- C15H15FN2O3 [P-1]: r2SCAN+rVV10 shifted to the HSE06 gap zero-frequency electronic refractive index 1.71, electronic part of the relative permittivity (ε_el) 2.91, optical constant n at 589 nm 1.74, birefringence in the long-wavelength limit 0.178, birefringence at 589 nm 0.217, Abbe coefficient 25
- Sr2(CN2)ICl [Cm]: r2SCAN shifted to the HSE06 gap zero-frequency electronic refractive index 1.81, electronic part of the relative permittivity (ε_el) 3.27, optical constant n at 589 nm 1.84, birefringence in the long-wavelength limit 0.213, birefringence at 589 nm 0.233, Abbe coefficient 31
- C14H14B2N2O12Pt [P-1]: r2SCAN+rVV10 shifted to the HSE06 gap zero-frequency electronic refractive index 1.76, electronic part of the relative permittivity (ε_el) 3.09, optical constant n at 589 nm 1.80, birefringence in the long-wavelength limit 0.401, birefringence at 589 nm 0.444, Abbe coefficient 25
- RbSrVF6 [Imma]: r2SCAN+U shifted to the HSE06 gap zero-frequency electronic refractive index 1.46, electronic part of the relative permittivity (ε_el) 2.12, optical constant n at 589 nm 1.47, birefringence in the long-wavelength limit 0.044, birefringence at 589 nm 0.047, Abbe coefficient 80
- Li2InCrO4 [I-4m2]: r2SCAN+U shifted to the HSE06 gap zero-frequency electronic refractive index 1.95, electronic part of the relative permittivity (ε_el) 3.80, optical constant n at 589 nm 1.99, birefringence in the long-wavelength limit 0.004, birefringence at 589 nm 0.002, Abbe coefficient 34
- Cd2Mn3O8 [C2/m]: r2SCAN+U shifted to the HSE06 gap zero-frequency electronic refractive index 2.35, electronic part of the relative permittivity (ε_el) 5.50, optical constant n at 589 nm 2.47, birefringence in the long-wavelength limit 0.133, birefringence at 589 nm 0.165, Abbe coefficient 14
- Ag2CoBr4 [I-42m]: r2SCAN+U+rVV10 shifted to the HSE06 gap zero-frequency electronic refractive index 2.03, electronic part of the relative permittivity (ε_el) 4.12, optical constant n at 589 nm 2.10, birefringence in the long-wavelength limit 0.107, birefringence at 589 nm 0.126, Abbe coefficient 18
- AgSn4(PO4)6 [P-1]: r2SCAN shifted to the HSE06 gap zero-frequency electronic refractive index 1.87, electronic part of the relative permittivity (ε_el) 3.51, optical constant n at 589 nm 1.56, birefringence in the long-wavelength limit 0.253, birefringence at 589 nm 0.208, E_onset (direct absorption, α = 1/μm) 1.33 eV